DFT results

We ran DFT-r2SCAN on the (11-21) surface of YMgAl [P-62m] and found that its adsorption energy of whole H2 in r2SCAN is -0.23 eV. We ran DFT-r2SCAN on the (110) facet of NbGaGe [Fdd2, orthorhombic] and found that its adsorption energy of whole H2 in r2SCAN is -0.45 eV.